At the r2SCAN level, SnAlLa2 in Amm2 shows a n(Sn 5s) per atom summed over filled states of 1.3, an occupied Sn 5s band centre relative to EF of -7.39 eV, a n(Sn 5p) per atom summed over filled states of 2.9 and an occupied Sn 5p band centre relative to EF of -2.03 eV.